- Al4NP2Sb [P3m1, no. 156]: DFT (PBEsol) cell volume per atom 19.6 Å3/atom
- calcium tin iodide CaSnI4 [C2/m, no. 12]: hybrid DFT (HSE06) cell volume per atom 46.0 Å3/atom
- Ba12MoZnSn3P11 [P1, no. 1]: r2SCAN+rVV10 cell volume per atom 31.2 Å3/atom
- AgGaTe1.8S0.2 [I-42d, no. 122], randomly mixed alloy: r2SCAN+rVV10 cell volume per atom 29.1 Å3/atom